Calculations on TlGeTe₂(110) surface (P2₁/c, no. 14) with r2SCAN+rVV10 yield a specific surface energy of 0.20 J m⁻².
With r2SCAN, we obtain for the (10-11) surface of D019 Co3Pt (P63/mmc) a specific surface energy of 2.36 J m⁻².
With r2SCAN, we obtain for MgAlSiP₃(301) surface (C222₁, no. 20) a specific surface energy of 0.98 J m⁻².
Calculations on Nb₃Cr₃C(110) surface (Fd3̄m, no. 227) (spin polarisation off) with r2SCAN yield a specific surface energy of 3.08 J m⁻².
Calculations on Zr₅Al₃N(213̄1) surface (P6₃/mcm, no. 193) with LDA yield a specific surface energy of 2.06 J m⁻².
Calculations on Pr₂Ti₂O₅S₂(107) surface (I4/mmm, no. 139) (S termination above PrO, Ti, S, O, O, O, PrO and Ti) with r2SCAN yield a specific surface energy of 0.88 J m⁻².
With r2SCAN, we obtain for cubic Laves phase MgZn₂(110) surface a specific surface energy of 1.00 J m⁻².
Calculations on the (01-2) surface of Be8Sn7GeAs12P4 (P1) with r2SCAN (remark: may be polar) yield a specific surface energy of 0.91 J m⁻².
With r2SCAN, we obtain for Ti₂Fe₃Zn(011̄2) surface (P3̄m1, no. 164) a specific surface energy of 2.05 J m⁻².
Calculations on BaTaO₃(221) surface (Pm3̄m, no. 221) with r2SCAN yield a specific surface energy of 1.32 J m⁻².
Calculations on defect chalcopyrite zinc gallium telluride(101) surface with r2SCAN+rVV10 yield a specific surface energy of 0.50 J m⁻².
With r2SCAN, we obtain for Cu₇S₄(100) surface (P4̄3m, no. 215) a specific surface energy of 0.37 J m⁻².
With r2SCAN, we obtain for HfTiPd₂(100) surface (I4/mmm, no. 139) a specific surface energy of 1.75 J m⁻².
Calculations on Pd(SeO₃)₂(010) surface (P2₁/c, no. 14) (O termination above O, Se, O and Pd) with r2SCAN yield a specific surface energy of 0.97 J m⁻².
With r2SCAN+rVV10, we obtain for BaCdInBi₂(101̄7) surface (R3̄m, no. 166) a specific surface energy of 0.38 J m⁻².
With r2SCAN+rVV10, we obtain for the (011) surface of VSbO4 (C2/c) a specific surface energy of 0.23 J m⁻².
Calculations on CaNi₂Ga(101̄0) surface (P6₃/mmc, no. 194) (slab thickness = 3.5 Å) with HISS (remark: doubtful: it includes the strain energy of another functional's geometry) yield a specific surface energy of 1.57 J m⁻².
With r2SCAN, we obtain for Pm₂YSi₂(110) surface (P4/mbm, no. 127) a specific surface energy of 1.29 J m⁻².
Calculations on Tc₃GaAl₂Si₃(130) surface (Pmmn, no. 59) with r2SCAN yield a specific surface energy of 2.12 J m⁻².
With PBEsol, we obtain for YNiZnSi₂(103) surface (I4̄m2, no. 119) (spin polarisation off) a specific surface energy of 1.49 J m⁻².
Calculations on the (102) surface of Ca2MgGe2O7 (P-421m) with r2SCAN yield a specific surface energy of 0.97 J m⁻².
With r2SCAN, we obtain for LiPdCu(101̄0) surface (P3m1, no. 156) a specific surface energy of 1.23 J m⁻².
Calculations on Ag₃TaTe₄(110) surface (P4̄3m, no. 215) (half a plane of Ag₂Te₂ termination above AgTaTe₂) with r2SCAN+rVV10 yield a specific surface energy of 0.51 J m⁻².
With r2SCAN+rVV10, we obtain for the (100) surface of Zr3SnN (Cmcm) (5.1 Å film) a specific surface energy of 2.15 J m⁻².